formula & space group & functional & result \\
\hline
KMo(PO4)2 & C2/m & r2SCAN+U & computed lowest direct bandgap 1.35 eV \\
Gd$_{2}$NpN$_{4}$ & Pbam, #55 & HSE06 hybrid DFT & computed lowest direct bandgap 2.62 eV \\
CdAl$_{4}$As$_{4}$Se & R3m, #160 & HSE06 hybrid DFT & computed lowest direct bandgap 2.42 eV \\
Sr$_{2}$MgAsP & Cmc2$_{1}$, #36 & HSE06 hybrid DFT & computed lowest direct bandgap 1.95 eV; computed energy gap including spin-orbit interaction 1.79 eV \\
Ga$_{2}$SiTe & I-42d, #122 & HSE06 hybrid DFT & computed lowest direct bandgap 1.59 eV; density ρ 4.71 g/cm^3; E$_{hull}$ (compound itself excluded from the hull) 28 meV/atom \\
CaMnIn$_{2}$Cl$_{6}$ & R-3, #148 & HSE06 hybrid DFT & computed lowest direct bandgap 4.41 eV \\
C$_{12}$H$_{8}$Br$_{2}$N$_{4}$Ni & Fdd2, #43 & HSE06 hybrid DFT & computed lowest direct bandgap 3.39 eV \\
LiSbS$_{2}$ & C2/c, #15 & r2SCAN meta-GGA & computed lowest direct bandgap 0.72 eV; computed energy gap including spin-orbit interaction 0.59 eV \\